Calculated properties

With r²SCAN, we obtain for SrLaNi4Si2 (space group P-6m2, no. 187) a modulus of rigidity of 40.3 GPa, a modulus of elasticity of 106 GPa, a Poisson ratio (ν) of 0.32, a ρ_calc of 6.01 g/cm³, a bulk modulus B of 94.0 GPa and a Ranganathan–Ostoja-Starzewski anisotropy index of 2.0.